formula & space group & case & method & remark & result \\
\hline
Mg3HgO4 & Cmmm & Mg vacancy, site 4f at 0.25 0.25 0.5 & r²SCAN with HSE06 band edges & further charges may be stable & N_unpaired (q = -1) 1; N_unpaired (q = -2) 0.00 \\
Ba2ZnN2 & I4/mmm & Ba on Zn's site & r²SCAN with HSE06 band edges & - & N_unpaired (q = +1) 1; N_unpaired (q = 0) 0.00 \\